DFT results

DFT (r2SCAN) run on Tl2Si2O7 (space group P21/c, No. 14) finished: volume of the conventional unit cell = 280.3 Å³, number of atoms in the cell = 22, volume per atom = 12.74 Å³
PET-OMat-S+D3(BJ) (machine-learned potential) run on GaAl3PAs3 (space group P3m1) finished: unit cell volume = 177.1 Å³, number of atoms in the cell = 8
PET-MAD-S 1.6 (machine-learned potential) run on SrPt2Zn3 (space group P6/mmm) finished: cell volume (6 atoms) = 110.8 Å³
DFT (PBEsol) run on Sn3Fe2Si (space group I4mm, No. 107) finished: unit-cell volume = 205.8 Å³, number of formula units Z = 2
SCAN run on Tl2Hg3S4 (space group C2/c) finished: conventional cell volume = 962.6 Å³, number of formula units Z = 4, volume per atom = 26.74 Å³
PET-MAD-S 1.6 (machine-learned potential) run on AlGaBN3 (space group P3m1, No. 156) finished: unit cell volume = 111.1 Å³, number of atoms in the cell = 12
DFT (r2SCAN) run on SnSc3 (space group Pm-3m, No. 221) finished: unit-cell volume = 92.08 Å³, number of atoms in the cell = 4, volume per atom = 23.02 Å³
MS1 run on rocksalt CaTe (space group Fm-3m, No. 225) finished: volume of the conventional unit cell = 266.1 Å³, number of formula units Z = 4
LAK run on Ho2Ba3P4S16 (space group Pbcn, No. 60) finished: unit cell volume (Z = 4) = 2584 Å³
HSE03 run on Fe2CuAgO4 (space group P-6m2, No. 187) (remark: doubtful: the run may have ended in a false, metastable or unconverged electronic or spin state) finished: cell volume V = 85.86 Å³, number of atoms in the cell = 8
EAM (force field) run on W5Ti2 (space group R-3m, No. 166) finished: unit cell volume (hexagonal axes) = 345.2 Å³, number of formula units Z = 3, volume per atom = 16.44 Å³
DFT (r2SCAN) run on Zn3Ca2Ge (space group P6/mmm, No. 191) finished: unit cell volume (Z = 2) = 251.0 Å³
DFT (r2SCAN) run on LiIrS2O8 (space group C2/m, No. 12) finished: cell volume (24 atoms) = 267.4 Å³
DFT (r2SCAN) run on AlRuFeMn (space group F-43m, No. 216) finished: conventional cell volume (Z = 4) = 205.8 Å³, volume per atom = 12.86 Å³
DFT (r2SCAN) run on PtHfY (space group P4/nmm, No. 129) finished: cell volume V = 142.7 Å³, number of formula units Z = 2
DFT (PBE) run on AlInSbAs (space group P3m1, No. 156) finished: cell volume = 119.2 Å³, number of atoms in the cell = 4, volume per atom = 29.80 Å³
PET-OMAD-S (machine-learned potential) run on BiCuBa (space group P-6m2, No. 187) finished: unit cell volume = 89.80 Å³, number of atoms in the cell = 3, volume per atom = 29.93 Å³
MACE-MPA-0 (machine-learned potential) run on Al2Ga4P3Sb3 (space group Cm, No. 8) finished: volume of the unit cell = 601.8 Å³, number of formula units Z = 2, volume per atom = 25.08 Å³
DFT (r2SCAN) run on CSi3 (space group P21/m, No. 11) finished: cell volume = 242.2 Å³, number of atoms in the cell = 16
SevenNet-0 (machine-learned potential) run on AlNaRb2H6 (space group Fm-3m, No. 225) finished: cell volume = 592.3 Å³, number of formula units Z = 4
DFT (r2SCAN) run on Au2Pd3Mn3 (space group Cmmm, No. 65) finished: cell volume = 248.0 Å³, number of formula units Z = 2
DFT (r2SCAN) run on GaZn4Ca5 (space group P4/mmm, No. 123) finished: unit cell volume (Z = 1) = 244.0 Å³, volume per atom = 24.40 Å³
DFT (r2SCAN) run on MgTiN2 (space group R-3m) finished: cell volume V (hexagonal axes, 12 atoms) = 117.2 Å³
DFT (r2SCAN) run on SrNa2O2 (space group P-3m1, No. 164) finished: conventional cell volume = 75.13 Å³, number of formula units Z = 1